Computed values

At the r²SCAN level, Sc$_7$Pd$_2$Se$_2$ in Imm2 shows a ΔE$_{hull}$ of 10 meV atom⁻¹, a cohesive energy of 4.79 eV/atom, a Fermi-level density of states of 0.83 per eV per atom, an unenhanced Sommerfeld coefficient γ of 21.6 mJ/(mol K²) and a ρ of 5.00 g/cm^3.
At the r²SCAN level, Ca2Cu7Al12 in P-3 shows a ΔE$_{hull}$ of 62 meV atom⁻¹, a cohesive energy of 3.80 eV/atom, a Fermi-level density of states of 0.30 per eV per atom, an unenhanced Sommerfeld coefficient γ of 14.7 mJ/(mol K²) and a ρ of 4.14 g/cm^3.
At the r²SCAN level, Ca$_2$Ni$_4$ZnGe$_3$ in P$\bar{4}$m2 shows a ΔE$_{hull}$ of 19 meV atom⁻¹, a cohesive energy of 4.08 eV/atom, a Fermi-level density of states of 0.58 per eV per atom, an unenhanced Sommerfeld coefficient γ of 13.6 mJ/(mol K²) and a ρ of 6.17 g/cm^3.
At the r²SCAN level, Ca2Mg3Ga in Cm shows a ΔE$_{hull}$ of 77 meV atom⁻¹, a cohesive energy of 2.21 eV/atom, a Fermi-level density of states of 0.47 per eV per atom, an unenhanced Sommerfeld coefficient γ of 6.66 mJ/(mol K²) and a ρ of 2.28 g/cm^3.
According to r²SCAN, Sc$_4$NiRh$_2$ in R$\bar{3}$m has a ΔE$_{hull}$ of 30 meV atom⁻¹, a cohesive energy of 5.25 eV/atom, a Fermi-level density of states of 0.51 per eV per atom, an unenhanced Sommerfeld coefficient γ of 8.40 mJ/(mol K²) and a ρ of 5.77 g/cm^3.
At the r²SCAN level, DyCu3Ga2 in #191 shows a ΔE$_{hull}$ of 68 meV atom⁻¹, a Fermi-level density of states of 0.41 per eV per atom, an unenhanced Sommerfeld coefficient γ of 5.82 mJ/(mol K²) and a ρ of 8.76 g/cm^3.
According to r²SCAN, Ca3Pt2In2 in Pbcm has a ΔE$_{hull}$ of 2 meV atom⁻¹, a cohesive energy of 4.07 eV/atom, a Fermi-level density of states of 0.33 per eV per atom, an unenhanced Sommerfeld coefficient γ of 5.53 mJ/(mol K²), a ρ of 7.11 g/cm^3 and a formation enthalpy with spin-orbit coupling of -0.851 eV/atom.
According to r²SCAN, Cu$_3$Te$_2$ in P2$_1$/m has a ΔE$_{hull}$ of 24 meV atom⁻¹, a cohesive energy of 3.30 eV/atom, a Fermi-level density of states of 0.39 per eV per atom, an unenhanced Sommerfeld coefficient γ of 4.55 mJ/(mol K²), a ρ of 7.46 g/cm^3 and a formation enthalpy with spin-orbit coupling of -0.056 eV/atom.
According to r²SCAN, Y2WCrC3 in Cm has a ΔE$_{hull}$ of 40 meV atom⁻¹, a cohesive energy of 6.43 eV/atom, a Fermi-level density of states of 0.42 per eV per atom, an unenhanced Sommerfeld coefficient γ of 7.00 mJ/(mol K²), a ρ of 7.47 g/cm^3 and a formation enthalpy with spin-orbit coupling of -0.348 eV/atom.
According to r²SCAN, Y2ThRu3 in P-3m1 has a ΔE$_{hull}$ of 7 meV atom⁻¹, a cohesive energy of 5.92 eV/atom, a Fermi-level density of states of 0.51 per eV per atom, an unenhanced Sommerfeld coefficient γ of 7.26 mJ/(mol K²), a ρ of 9.69 g/cm^3 and a formation enthalpy with spin-orbit coupling of -0.429 eV/atom.
At the r²SCAN level, Sr$_2$Pd$_4$SnAs$_3$ in P$\bar{4}$m2 shows a ΔE$_{hull}$ of 64 meV atom⁻¹, a cohesive energy of 3.98 eV/atom, a Fermi-level density of states of 0.56 per eV per atom, an unenhanced Sommerfeld coefficient γ of 13.3 mJ/(mol K²), a ρ of 7.58 g/cm^3 and a formation enthalpy with spin-orbit coupling of -0.794 eV/atom.
According to r2SCAN+rVV10, BaThTe4 in C2/m has a ΔE$_{hull}$ of 9 meV atom⁻¹, a cohesive energy of 4.58 eV/atom, a Fermi-level density of states of 0.09 per eV per atom, an unenhanced Sommerfeld coefficient γ of 1.20 mJ/(mol K²), a ρ of 6.89 g/cm^3 and a formation enthalpy with spin-orbit coupling of -1.474 eV/atom.
At the r²SCAN level, ScFe$_3$ in R$\bar{3}$m shows a ΔE$_{hull}$ of 40 meV atom⁻¹, a cohesive energy of 4.59 eV/atom, a Fermi-level density of states of 0.55 per eV per atom, an unenhanced Sommerfeld coefficient γ of 5.16 mJ/(mol K²) and a ρ of 6.19 g/cm^3.
According to r²SCAN, Ba$_3$Ag$_2$In$_4$ in C2/m has a ΔE$_{hull}$ of 41 meV atom⁻¹, a cohesive energy of 2.88 eV/atom, a Fermi-level density of states of 0.68 per eV per atom, an unenhanced Sommerfeld coefficient γ of 14.40 mJ/(mol K²) and a ρ of 6.30 g/cm^3.
According to r²SCAN, YHf$_2$Co$_3$ in P4/mmm has a ΔE$_{hull}$ of 0.0 meV atom⁻¹, a cohesive energy of 5.49 eV/atom, a Fermi-level density of states of 0.32 per eV per atom, an unenhanced Sommerfeld coefficient γ of 4.56 mJ/(mol K²), a ρ of 10.18 g/cm^3 and a formation enthalpy with spin-orbit coupling of -0.324 eV/atom.
According to r²SCAN, Y5Mg4Al in P4/mmm has a ΔE$_{hull}$ of 9 meV atom⁻¹, a cohesive energy of 3.29 eV/atom, a Fermi-level density of states of 0.69 per eV per atom, an unenhanced Sommerfeld coefficient γ of 16.3 mJ/(mol K²) and a ρ of 3.53 g/cm^3.
According to r²SCAN, Ca$_2$Cu$_2$Sn in C2/c has a ΔE$_{hull}$ of 69 meV atom⁻¹, a cohesive energy of 3.43 eV/atom, a Fermi-level density of states of 0.25 per eV per atom, an unenhanced Sommerfeld coefficient γ of 2.90 mJ/(mol K²), a ρ of 4.95 g/cm^3 and a formation enthalpy with spin-orbit coupling of -0.390 eV/atom.
According to r2SCAN+rVV10, Y7Bi4 in C2/m has a ΔE$_{hull}$ of 41 meV atom⁻¹, a cohesive energy of 4.51 eV/atom, a Fermi-level density of states of 0.65 per eV per atom, an unenhanced Sommerfeld coefficient γ of 16.7 mJ/(mol K²), a ρ of 7.30 g/cm^3 and a formation enthalpy with spin-orbit coupling of -0.796 eV/atom.
According to r²SCAN, InIr$_3$Te$_5$ in P2/m has a ΔE$_{hull}$ of 0.0 meV atom⁻¹, a cohesive energy of 4.26 eV/atom, a Fermi-level density of states of 0.22 per eV per atom, an unenhanced Sommerfeld coefficient γ of 4.77 mJ/(mol K²), a ρ of 10.39 g/cm^3 and a formation enthalpy with spin-orbit coupling of -0.338 eV/atom.
At the r²SCAN level, SrInIrO$_6$ in P$\bar{3}$1c shows a ΔE$_{hull}$ of 111 meV atom⁻¹, a cohesive energy of 4.65 eV/atom, a Fermi-level density of states of 0.50 per eV per atom, an unenhanced Sommerfeld coefficient γ of 10.62 mJ/(mol K²), a ρ of 6.17 g/cm^3 and a formation enthalpy with spin-orbit coupling of -1.507 eV/atom.
At the r2SCAN+rVV10 level, Sr$_2$EuS$_3$ in P$\bar{3}$m1 shows a ΔE$_{hull}$ of 12 meV atom⁻¹, a cohesive energy of 5.06 eV/atom, a Fermi-level density of states of 0.19 per eV per atom, an unenhanced Sommerfeld coefficient γ of 2.64 mJ/(mol K²) and a ρ of 4.42 g/cm^3.
At the r²SCAN level, TaRh2Pt6 in P42/mnm shows a ΔE$_{hull}$ of 0.0 meV atom⁻¹, a cohesive energy of 6.31 eV/atom, a Fermi-level density of states of 0.94 per eV per atom, an unenhanced Sommerfeld coefficient γ of 19.98 mJ/(mol K²), a ρ of 19.07 g/cm^3 and a formation enthalpy with spin-orbit coupling of -0.422 eV/atom.
According to r²SCAN, Zr$_3$S$_4$ in Cmmm has a ΔE$_{hull}$ of 54 meV atom⁻¹, a cohesive energy of 5.94 eV/atom, a Fermi-level density of states of 0.48 per eV per atom, an unenhanced Sommerfeld coefficient γ of 7.84 mJ/(mol K²) and a ρ of 4.84 g/cm^3.
At the r²SCAN level, LiHfAu in P4/nmm shows a ΔE$_{hull}$ of 0.0 meV atom⁻¹, a cohesive energy of 4.25 eV/atom, a Fermi-level density of states of 0.57 per eV per atom, an unenhanced Sommerfeld coefficient γ of 4.05 mJ/(mol K²), a ρ of 11.95 g/cm^3 and a formation enthalpy with spin-orbit coupling of -0.480 eV/atom.